Computed values

Task: estimate the GGA-PBE result for InPt4U (space group #216).
Answer: D_calc 16.90 g/cm³, E_hull (compound itself excluded from the hull) 71 meV/atom, cohesive energy per atom 5.71 eV atom⁻¹ and DOS(EF) 1.22 per eV per atom

Q: What does r2SCAN meta-GGA give for elpasolite dipotassium sodium aluminum hexafluoride?
A: The D_calc is 3.04 g/cm³, the E_hull (compound itself excluded from the hull) is -47 meV/atom and the cohesive energy per atom is 4.64 eV atom⁻¹.
In the lab, it shows a density of 2.99 g/cm³ (elpasolite, given as specific gravity).